TaVN2 in P321 by GGA-PBEsol → conventional cell volume 123.1 Å³, number of atoms in the cell 12, volume per atom 10.26 Å³
MoCo2B4 in Immm by GGA-PBE → conventional cell volume 115.3 Å³, number of atoms in the cell 14
MoGaGe in Fdd2 by r²SCAN → conventional cell volume 361.2 Å³, number of atoms in the cell 24
BaCdSn in Imm2 by PET-OMat-S (machine-learned potential) → conventional cell volume 397.6 Å³, number of formula units Z 4, volume per atom 33.13 Å³